First-principles data

HfZrTiS6 (space group #146), isolated sheet, 2L by PET-MAD-S 1.6+D3(BJ) (machine-learned potential) → cleavage energy 0.40 J m-2